Cu₂GeS₂Se (space group Imm2) was studied in DFT (PBEsol), where its unit cell volume (Z = 2) equals 227.7 Å³ and its volume per atom equals 18.97 Å³.
LiPrSn2 (space group Cmcm) was studied in r2SCAN meta-GGA, where its unit cell volume (Z = 4) equals 393.4 Å³.
CuAs₂P₂Br (space group P-1) was studied in r2SCAN meta-GGA, where its unit cell volume (12 atoms) equals 275.8 Å³.
LaBi₂GaBr₃ (space group P4/mmm) was studied in DFT (PBEsol), where its unit cell volume equals 229.5 Å³, its number of formula units Z equals 1 and its volume per atom equals 32.79 Å³.
Within r2SCAN meta-GGA, barium pentatitanate (space group P2₁/c) is found to have a unit cell volume of 806.5 Å³, a number of formula units Z of 4 and a volume per atom of 11.86 Å³.
ZnCuTeF (space group P4/nmm) was studied in PET-MAD-S 1.6 (machine-learned potential), where its unit cell volume equals 131.6 Å³ and its number of formula units Z equals 2.
Within DFT-LDA, Sc2SnSb (space group R-3m) is found to have a unit cell volume (hexagonal axes) of 284.6 Å³, a number of formula units Z of 3 and a volume per atom of 23.72 Å³.
4H-Ge (space group P63/mmc) was studied in PET-OMat-S (machine-learned potential), where its unit cell volume (8 atoms) equals 191.8 Å³.
Within GFN1-xTB (tight binding), B₂NAs (space group P-6m2) (remark: doubtful: it relaxed to a cell whose proportions differ from the given one's by over 8%) is found to have a unit cell volume of 49.25 Å³ and a number of formula units Z of 1.
MgH₂OCl₂ (space group Pnma) was studied in HSE06 hybrid DFT, where its unit cell volume (Z = 4) equals 374.2 Å³.
Within r2SCAN meta-GGA, YbCoIn5 (space group P4/mmm) is found to have a unit cell volume (7 atoms) of 154.2 Å³.
Within r2SCAN meta-GGA, V₃Ni₂N (space group P4₁32) is found to have a unit cell volume (Z = 4) of 257.0 Å³.
Mn3Fe6Ga3Ge2 (space group Amm2) was studied in r2SCAN meta-GGA, where its unit cell volume (28 atoms) equals 365.7 Å³.
Within r²SCAN+SOC, La₄SbAs₂Te (space group P2/m) is found to have a unit cell volume of 257.0 Å³ and a number of atoms in the cell of 8.
Within DFT (PBE), Tb₂CoSi₂ (space group C2/m) is found to have a unit cell volume of 380.6 Å³ and a number of atoms in the cell of 20.
Within PBEsol+D3, COTe (space group R3m) is found to have a unit cell volume (hexagonal axes) of 223.3 Å³ and a number of formula units Z of 3.
Co2RuSi2 (space group I4/mmm) was studied in DFT (PBEsol), where its unit cell volume (Z = 2) equals 120.0 Å³.
Rb2RuSF4 (space group P4/mmm) was studied in HSE06+D3, where its unit cell volume equals 180.6 Å³ and its number of atoms in the cell equals 8.
Within rVV10, Nb2Mo3Se10 (space group Cm) is found to have a unit cell volume of 653.6 Å³, a number of atoms in the cell of 30 and a volume per atom of 21.79 Å³.
L12 Pd3Sn (space group Pm-3m) was studied in CHGNet 0.3.0 (machine-learned potential), where its unit cell volume (4 atoms) equals 66.05 Å³.
CaAgSeI (space group R-3m) was studied in vdW-DF3-opt1, where its unit cell volume (hexagonal axes) equals 681.6 Å³ and its number of formula units Z equals 6.
MgSc2HfO6 (space group P-3m1) was studied in DFT (PBEsol), where its unit cell volume (Z = 1) equals 120.4 Å³ and its volume per atom equals 12.04 Å³.
Within PET-OMat-S (machine-learned potential), W₂Ru₇Co (space group P3m1) is found to have a unit cell volume (10 atoms) of 140.0 Å³.
Sr2InPS6 (space group Pmm2) was studied in PET-OMat-S (machine-learned potential), where its unit cell volume (10 atoms) equals 246.9 Å³ and its volume per atom equals 24.69 Å³.
Within DFT-LDA, MgGaAlSe₃Te (space group P1) is found to have a unit cell volume (Z = 1) of 182.8 Å³.
Within r²SCAN+rVV10, MgZnGe₂AsP₃ (space group P1) is found to have a unit cell volume of 171.3 Å³ and a number of formula units Z of 1.
Within SevenNet-0 (machine-learned potential), CaAl₂PtPb (space group Fmm2) (remark: doubtful: it relaxed to a cell whose proportions differ from the given one's by over 8%) is found to have a unit cell volume of 448.2 Å³ and a number of formula units Z of 4.
orthorhombic palladium disulfide (space group Pbca) was studied in r²SCAN+rVV10, where its unit cell volume (12 atoms) equals 228.8 Å³.
RbAuBr₂Cl (space group C2/m) was studied in r²SCAN+rVV10, where its unit cell volume equals 616.4 Å³ and its number of formula units Z equals 4.
Within PET-OMat-S (machine-learned potential), V₃Zn₆Al₂Ga (space group C2/m) is found to have a unit cell volume (Z = 2) of 340.2 Å³ and a volume per atom of 14.18 Å³.
Cd4ZnSe5 (space group R3m) was studied in DFT (PBEsol), where its unit cell volume (hexagonal axes) equals 808.0 Å³ and its number of formula units Z equals 3.
Within DFT (PBEsol), YAgSn (space group P6₃mc) is found to have a unit cell volume of 137.5 Å³ and a number of formula units Z of 2.